Simulation summary

Calculations on SrLa2O4 in Pnma with HSE06 yield a theoretical least direct gap of 4.75 eV and a theoretical band gap with spin-orbit coupling of 4.67 eV.

Calculations on Ag(BF4)F2 in C2/m with HSE06 yield a theoretical least direct gap of 1.77 eV and a theoretical band gap with spin-orbit coupling of 1.74 eV.

Calculations on TlBiS4 in Ibca with HSE06 yield a theoretical least direct gap of 1.51 eV.

Calculations on Lu2S2BrCl in Pmm2 with HSE06 yield a theoretical least direct gap of 3.83 eV and a theoretical band gap with spin-orbit coupling of 3.76 eV.